Calculated properties

At the r²SCAN+U, from the elastic constants level, Tm2CuO4 (P21/c) shows a longitudinal elastic wave velocity of the polycrystalline aggregate of 5.29 km/s, a vt (polycrystal) of 2.68 km/s and a Debye temperature (TD) derived from the elastic tensor of 377 K. At the r²SCAN, from the elastic constants level, Be3SeS2 (Cmc21, orthorhombic) shows a longitudinal elastic wave velocity of the polycrystalline aggregate of 7.58 km/s, a vt (polycrystal) of 4.58 km/s and a Debye temperature (TD) derived from the elastic tensor of 605 K. According to r²SCAN, from the elastic constants, Li(C2H3N)(BF4) (P21/c, monoclinic) has a longitudinal elastic wave velocity of the polycrystalline aggregate of 3.01 km/s, a vt (polycrystal) of 1.81 km/s and a Debye temperature (TD) derived from the elastic tensor of 260 K. At the r²SCAN, from the elastic constants level, Be2GeS4 (P-42m, tetragonal) shows a longitudinal elastic wave velocity of the polycrystalline aggregate of 6.87 km/s, a vt (polycrystal) of 4.16 km/s and a Debye temperature (TD) derived from the elastic tensor of 523 K.